{"compound": "Zr2Pt2GaP", "space_group": "I-42d", "method": "PET-OMat-S (machine-learned potential)", "unit cell volume [Å³]": 465.8, "number of formula units Z": 4}
{"compound": "Ge2 Ru1 Zr2", "space_group": "P4/mbm", "method": "HSE12", "unit cell volume (10 atoms) [Å³]": 172.3, "volume per atom [Å³]": 17.23}
{"compound": "Li1 Mn1 O2", "space_group": "P2_1/c", "method": "r2SCAN+U", "unit cell volume (Z = 4) [Å³]": 143.2}
{"compound": "CrSbO4", "space_group": "Cmmm", "method": "r2SCAN+U", "unit cell volume (Z = 2) [Å³]": 129.6}
{"compound": "As1 Cs3 O4", "space_group": "Imm2", "method": "r2SCAN", "unit cell volume [Å³]": 383.4, "number of atoms in the cell": 16}
{"compound": "Ag2 Al1 Ga1 Se6 Zn2", "space_group": "P1", "method": "PBEsol", "unit cell volume [Å³]": 283.1, "number of formula units Z": 1}
{"compound": "rocksalt SrS", "space_group": "Fm-3m", "method": "LAK", "unit cell volume (Z = 4) [Å³]": 224.8}
{"compound": "Se5 Sn1 Te1 Zr2", "space_group": "Cm", "method": "rVV10", "unit cell volume [Å³]": 502.3, "number of formula units Z": 2}